| Crystal | Space group | Case | Functional | Remark | Result |
|---|---|---|---|---|---|
| W2TaHfSi4 | Pmmm | - | r²SCAN+SOC | - | density of states within about 0.2 eV of the Fermi level 0.483 states/eV per atom |
| Au2TaNb2 | I4/mmm | - | PBEsol | - | density of states within about 0.2 eV of the Fermi level 0.663 states/eV per atom; shear modulus (Hill average) 72.09 GPa; Young's modulus (Hill average) 193.3 GPa; elastic constant C11 264.0 GPa; elastic constant C12 186.4 GPa; elastic constant C13 153.8 GPa |
| V2HfSe6 | C2/m | - | optPBE-vdW | - | density of states within about 0.2 eV of the Fermi level 0.445 states/eV per atom; spin polarisation near the Fermi level 71.36 %; largest spin moment on one atom 1.192 μB |
| CrBaSe3 | Pm-3m | constrained to the BaMoSe3 lattice | PBEsol | - | density of states within about 0.2 eV of the Fermi level 1.056 states/eV per atom; spin polarisation near the Fermi level 70.14 %; shear modulus (Hill average) 8.82 GPa; Young's modulus (Hill average) 25.05 GPa; elastic constant C11 57.21 GPa; elastic constant C12 48.94 GPa |
| Cu3Rh2 | I4/mmm | - | rev-vdW-DF2+SOC | - | density of states within about 0.2 eV of the Fermi level 1.242 states/eV per atom; largest spin moment on one atom 0.355 μB; largest orbital moment on one atom, in size 0.029 μB |
| hexagonal chromium heminitride | - | uniaxially strained by -1.6% along [0001] | revTPSS | - | density of states within about 0.2 eV of the Fermi level 1.008 states/eV per atom |
| Cu2Cr4CN | Pmm2 | uniaxially strained by -1.5% along [001] | r2SCAN | doubtful | density of states within about 0.2 eV of the Fermi level 0.703 states/eV per atom; spin polarisation near the Fermi level -17.40 %; largest spin moment on one atom 2.310 μB |
| CrNbCN | R3m | (11-20) surface, 9.2 Å film | HSE06 | - | density of states within about 0.2 eV of the Fermi level 0.125 states/eV per atom; spin polarisation near the Fermi level -4.11 %; largest spin moment on one atom 2.363 μB |
| TiMoWAl | P4mm | - | HSE06 | - | density of states within about 0.2 eV of the Fermi level 0.353 states/eV per atom; mean Fermi velocity 3.922 10⁵ m/s |
| Nb2Ti2C3 | C2/m | - | HSE06 | - | density of states within about 0.2 eV of the Fermi level 0.278 states/eV per atom |
| NiRhSr2Si2 | P-4m2 | - | PBEsol | - | density of states within about 0.2 eV of the Fermi level 0.621 states/eV per atom |
| LiAg3La4 | Pmm2 | - | vdW-DF-cx | - | density of states within about 0.2 eV of the Fermi level 1.047 states/eV per atom |